At the r²SCAN level, MgCu15Zn4 in P4/mmm shows a unit cell volume of 242.0 Å³ and a number of formula units Z of 1.
At the PBE+U level, Ba2MnReO6 in R-3m shows a volume of the unit cell (hexagonal axes) of 885.6 Å³ and a number of formula units Z of 6.
At the optB86b-vdW level, Mg2C in Fm-3m shows a volume of the unit cell of 160.4 Å³ and a number of formula units Z of 4.
According to GGA-PBEsol, Pb2BiSbSe5 in Cm has a unit cell volume of 525.7 Å³ and a number of atoms in the cell of 18.
At the r2SCAN+rVV10 level, CuIn<sub>3</sub>P<sub>2</sub>Te<sub>2</sub> in P-4m2, tetragonal shows a unit cell volume of 220.5 Å³ and a number of formula units Z of 1.
At the LDA level, GaF<sub>3</sub> in R-3c, rhombohedral shows a volume of the conventional unit cell (hexagonal axes) of 260.5 Å³ and a number of formula units Z of 6.
According to GGA-PBE, B2 TiRh has a volume of the unit cell (Z = 1) of 30.06 Å³.
At the LDA+U level, BNbO<sub>4</sub> in I-4, tetragonal shows a unit cell volume of 216.8 Å³, a number of atoms in the cell of 12 and a volume per atom of 18.07 Å³.
According to GGA-PBE, K<sub>3</sub>Si<sub>2</sub>F<sub>11</sub> in I4/mmm, tetragonal has a unit cell volume (32 atoms) of 501.8 Å³.
According to HSE, BaAl<sub>2</sub>Se<sub>2</sub>Te<sub>2</sub> in Cccm, orthorhombic has a unit cell volume (28 atoms) of 920.6 Å³.
According to r²SCAN, Rh<sub>2</sub>PtCoAl<sub>4</sub> in R-3m, rhombohedral has a volume of the unit cell (hexagonal axes) of 316.5 Å³ and a number of formula units Z of 3.
At the EAM (force field) level, Mo<sub>15</sub>Co in Pm-3m, cubic shows a volume of the conventional unit cell (16 atoms) of 247.4 Å³.